Simulation summary

With r2SCAN, we obtain for tungstia (R-3c, No. 167) a mean electron effective mass of 0.31 electron masses. In the lab, WO3 (P21/c) shows an electron mass of 0.9 m_e (298 K, approximate value). With r2SCAN, we obtain for Mg<sub>2</sub>B<sub>24</sub>C (P-4n2, No. 118) a hole mass (in the ab plane) of 2.2 m_e and a hole mass (along c) of 0.40 m_e. Calculations on CsTlBeBr<sub>4</sub> (P2<sub>1</sub>/m, No. 11) with r2SCAN+rVV10 yield an electron mass (at 3° from a) of 0.44 m_e, an electron mass (along b) of 0.46 m_e and an electron mass (at 3° from the normal to the ab plane) of 2.1 m_e. With r2SCAN+rVV10, we obtain for GeSbTe<sub>3</sub>(10-17) surface (R-3, No. 148) (outermost layer a half layer of Te, subsurface Te (out of SbTe), Ge, Sb (out of SbTe), Te, a half layer of Te and Te) an outer atoms move out from slab middle (Te) of -0.03 Å. Calculations on interstitial H in In2(CN2)3 (R-3c) (in the growth that favours it most) with r2SCAN with HSE06 band edges yield a formation energy with Fermi level at valence band top (charge +1) of -0.97 eV and a formation energy with Fermi level at valence band top (charge -1) of 3.88 eV. Calculations on Bi<sub>4</sub>MgS<sub>7</sub> (Cm, No. 8) with HSE06 with spin-orbit coupling yield a computed band gap of 0.8 eV. Calculations on SiAs<sub>4</sub>Se<sub>4</sub> (P-3m1, No. 164) with r2SCAN+D4 yield a bulk modulus of 36 GPa. With r2SCAN, we obtain for MgPd2PtO6 (Cmmm) a bulk over shear modulus of 2.71, a longitudinal sound speed of 6.07 km/s, a transverse sound speed of 3.02 km/s, a mean sound speed of 3.38 km/s, a Debye temperature of 452 K and a minimum lattice thermal conductivity of 1.4 W/(m K).